Computed values

cubic CuZr4Te8 [F-43m]; r2SCAN+rVV10; unscreened free-electron (Drude) plasma energy: 2.12 eV; lowest plasmon excitation energy: 16.71 eV; fraction of incident sunlight absorbed by an opaque specimen: 62 %; visible transmittance T_vis at a film thickness of 10 nm: 50 %; absorptive part ε2 of the interband dielectric function averaged from 800 to 2500 nm: 12
monoclinic LiCuSnS3 [P21/m]; r2SCAN; b-axis hole effective mass: 0.52 m_e; hole mass parallel to the c-axis: 18 m_e
monoclinic C6H8K2O8 [P21/c]; r2SCAN+rVV10; K-site Vzz: -2.36 ×10²¹ V/m²; electric field gradient asymmetry η at the potassium nucleus: 0.48; size of the K NMR quadrupolar coupling CQ: 3.44 MHz; maximum potassium nuclear quadrupole resonance (NQR) frequency: 1.78 MHz
monoclinic LaZn11Al [C2/m]; r2SCAN; size of the Al NMR quadrupolar coupling CQ: 3.09 MHz; maximum aluminum nuclear quadrupole resonance (NQR) frequency: 0.878 MHz
orthorhombic Ca2NiPt2 [Immm]; r2SCAN; phonon energy at which the cumulative resistivity at 77 K reaches 50% of its total: 11 meV
Fe3CoPd4 [C2/m]; r2SCAN; net spin moment: 1.62 Bohr magnetons per atom
hexagonal PdBi [P63/mmc]; r2SCAN; bulk resistivity at room temperature: 11.0 μΩ-cm
tetragonal Ba4PbS5 [I4]; r2SCAN+rVV10; energy spacing of the two uppermost valence bands: 0.37 eV
Ba2VO3F [Pmmn]; r2SCAN+U; b-axis hole effective mass: 2.1 m_e; hole effective mass along a: 3.3 m_e
Li2BaMg2Si2 [R-3m], Ba 3d core level, reference: barium, in space group 229; r2SCAN; binding energy EB (EF = 0): 780.13 eV; core-level shift: -0.37 eV; initial-state contribution to the binding energy shift: -0.88 eV; screening correction to the initial-state core-level shift: 0.51 eV
cubic Sr3Ir4Sn4 [I-43m]; r2SCAN; Sr-site Vzz: -13.6 ×10²¹ V/m²; electric field gradient asymmetry η at the strontium nucleus: 0.00; size of the Sr NMR quadrupolar coupling CQ: 100 MHz; maximum strontium nuclear quadrupole resonance (NQR) frequency: 16.7 MHz; Sn-site Vzz: -20.8 ×10²¹ V/m²; electric field gradient asymmetry η at the tin nucleus: 0.00
CuOs2O6 [Immm]; r2SCAN+U; theoretical density: 8.96 g/cm3; signed distance to the hull of all other phases (positive above): 23 meV/atom
BiFeO4 [I41md]; r2SCAN+U shifted to the HSE06 gap; real part of the refractive index at 589 nm with the electric field perpendicular to c: 2.61; refractive index nc at 589 nm: 2.75
monoclinic ZnP2S6 [C2/c], Zn-site In (In_Zn), at the chemical potential limit most favorable to the defect; r2SCAN with HSE06 band edges (remark: further charges may be stable); charge-state +1 formation energy (EF at the VB maximum): -0.72 eV; charge-state 0 formation energy (EF at the VB maximum): 1.22 eV; charge-state -1 formation energy (EF at the VB maximum): 2.97 eV; charge-state -2 formation energy (EF at the VB maximum): 5.30 eV; charge-state -3 formation energy (EF at the VB maximum): 7.19 eV
Mn2AlCr3Se8 [R-3m]; r2SCAN; root-mean-square displacement of Mn along one axis at 298 K: 0.097 angstrom; root-mean-square displacement of Al along one axis at 298 K: 0.096 angstrom; root-mean-square displacement of Cr along one axis at 298 K: 0.083 angstrom; root-mean-square displacement of Se along one axis at 298 K: 0.088 angstrom
monoclinic Bi10Mo3O24 [C2], Bi-on-Mo antisite (Bi_Mo), Wyckoff 4c, x = 0.13, y = 0.96, z = 0.93, in the chemical potential limit that most favors the defect; r2SCAN with HSE06 band edges (remark: further charges may be stable); defect formation energy with EF halfway between the VBM and CBM: 1.49 eV
hexagonal Ba3Rh2MoO9 [P63/mmc]; r2SCAN; Fröhlich α (holes): 2.73; hole polaron binding energy: 137 meV; polaronic hole mass: 5.2 m_e; average longitudinal optical (LO) phonon energy: 48 meV
orthorhombic Sc2Cr4Ge5 [Ibam]; PBE; cell parameter a: 7.763 angstrom; lattice constant b: 16.51 angstrom; unit-cell parameter c: 5.066 angstrom
gamma-In2S3 [P-3m1]; r2SCAN+rVV10; B/G: 1.92; longitudinal speed of sound: 3.80 km/s; transverse wave speed cT: 2.11 km/s; average acoustic velocity: 2.35 km/s; Debye temperature TD: 247 K; minimum lattice contribution to the thermal conductivity: 0.56 W/(m·K)
tetragonal MnCo2PtNi4 [P4/mmm]; LDA; atomic volume: 10.8 Å3/atom
tetragonal SrNiPdAs2 [I4/mmm]; r2SCAN; unscreened free-electron (Drude) plasma energy: 3.69 eV; lowest unscreened intraband plasma energy over electric-field directions: 2.04 eV; lowest plasmon excitation energy: 14.91 eV; localized surface plasmon resonance quality factor −ε1/ε2 at 633 nm: 0.20; fraction of incident sunlight absorbed by an opaque specimen: 44 %; visible transmittance T_vis at a film thickness of 10 nm: 38 %
Cs3As5O9 [P31m]; r2SCAN shifted to the HSE06 gap; lowest photon energy with direct absorption coefficient α_dir ≥ 1 μm⁻¹: 4.61 eV; calculated blueshift of the absorption onset from the bandgap: 0.15 eV; lowest photon energy with direct absorption coefficient α_dir ≥ 10 μm⁻¹: 4.96 eV; 589 nm absorption coefficient due to k-conserving transitions: 0.00 per μm; ideal PCE at 0.5 μm absorber thickness (direct transitions only): 0.0 %
Mn2NiMg3 [P4/mmm], on the lattice of Mn2NiAl3; WC; electronic density of states near the Fermi level (within about 0.2 eV): 0.583 states/eV per atom; spin polarization near EF: -37.76 %; largest on-site spin moment: 2.642 μ_B
triclinic C20H20S2 [P-1]; r2SCAN+rVV10; energy spacing of the two uppermost valence bands: 0.45 eV